Formula, Space group, Method, Result
monoclinic Li4PtO4, C2/m, r2SCAN, conventional cell volume (Z = 2) 179.5 Å³; volume per atom 9.970 Å³
Sc2ZnGeO6, R3, HISS+SOC, "conventional cell volume (hexagonal axes, 30 atoms) 320.3 Å³"
pyrite-type gold diantimonide, -, optB86b-vdW, conventional cell volume 306.7 Å³; number of formula units Z 4
LaYSc2O6, P4/mmm, SevenNet-0 (machine-learned potential), conventional cell volume (Z = 1) 133.0 Å³
orthorhombic barium hexafluorotitanate (BaTiF6), Cmme, HSE06, conventional cell volume 446.5 Å³; number of formula units Z 4
tetragonal AgLi3H8N4, I-4, AM05, conventional cell volume (Z = 2) 274.7 Å³; volume per atom 8.584 Å³
orthorhombic ScGa2, Imma, r2SCAN, conventional cell volume 212.4 Å³; number of atoms in the cell 12
cubic Mo2WAl, Fm-3m, rev-vdW-DF2, conventional cell volume 247.3 Å³; number of atoms in the cell 16
CsCuZrSe3, Cmcm, r2SCAN, conventional cell volume 649.4 Å³; number of formula units Z 4
tetragonal Ti5Mo, P4/mmm, HSE06, conventional cell volume 101.5 Å³; number of atoms in the cell 6; volume per atom 16.91 Å³
AuBiAs, P3m1, PBEsol, conventional cell volume (Z = 1) 69.29 Å³
monoclinic SmAcBe2O5, Cc, r2SCAN, conventional cell volume (36 atoms) 414.4 Å³
monoclinic LaCu3Fe4O12, C2/m, HSE06, conventional cell volume (Z = 2) 400.0 Å³
monoclinic Mg2Cr2O7, C2/m, r2SCAN+rVV10, conventional cell volume 255.3 Å³; number of formula units Z 2
monoclinic In3Al2As2Sb3, Cm, PET-OMAD-S (machine-learned potential), conventional cell volume 591.8 Å³; number of atoms in the cell 20; volume per atom 29.59 Å³
monoclinic AgMnBr3, C2/m, r2SCAN+U+rVV10, conventional cell volume (20 atoms) 530.4 Å³
Ti, Im-3m, RPBE, conventional cell volume 35.56 Å³; number of atoms in the cell 2
orthorhombic CuPbAlAs2, Pmmm, LDA, conventional cell volume (Z = 1) 123.5 Å³
tetragonal MgSn5O6, P4mm, rev-vdW-DF2, conventional cell volume 215.1 Å³; number of atoms in the cell 12; volume per atom 17.92 Å³
monoclinic Sc6SiGe2Br6, C2/m, r2SCAN+D3(BJ), conventional cell volume (30 atoms) 733.6 Å³
rhombohedral GaSi2Ge, R3m, PET-OMat-S (machine-learned potential), "conventional cell volume (hexagonal axes, Z = 3) 224.0 Å³"
Cu2ZnAl2, Pmmn, PBEsol, conventional cell volume 142.8 Å³; number of atoms in the cell 10; volume per atom 14.28 Å³
chalcopyrite magnesium silicon phosphide, -, SevenNet-0 (machine-learned potential), conventional cell volume 339.2 Å³; number of atoms in the cell 16
rhombohedral NaIrTe2, R3m, LDA, conventional cell volume (hexagonal axes) 298.4 Å³; number of atoms in the cell 12
CdSnO2, I-42d, PBEsol, conventional cell volume (16 atoms) 279.6 Å³
tetragonal Fe7Rh2Ga, P4/mmm, r2SCAN, conventional cell volume 124.2 Å³; number of atoms in the cell 10; volume per atom 12.42 Å³
tetragonal In3PSb2, I-4m2, RPBE, conventional cell volume (12 atoms) 413.2 Å³
triclinic Fe2CoZn7O10, P1, PBE+U, conventional cell volume 251.4 Å³; number of formula units Z 1; volume per atom 12.57 Å³
rhombohedral YHCl, R-3m, r2SCAN+rVV10, "conventional cell volume (hexagonal axes, 18 atoms) 330.7 Å³; volume per atom 18.37 Å³"
GaAl2N3, Immm, MACE-MPA-0 (machine-learned potential), conventional cell volume (Z = 2) 106.2 Å³
orthorhombic Ba2Ti2Te5, P2_12_12_1, r2SCAN, conventional cell volume 2493 Å³; number of atoms in the cell 72
tetragonal PdNi2Tl, P4/mmm, BLYP, conventional cell volume (4 atoms) 63.69 Å³